Within r2SCAN, CaCuHg2F8 (space group P-1) is found to have an on-site magnetic moment m_Cu of 0.76 μB.
Within r2SCAN, NpCeN3 (space group Pnma) is found to have an on-site magnetic moment m_Ce of 0.75 μB and an on-site magnetic moment m_Np of 1.20 μB.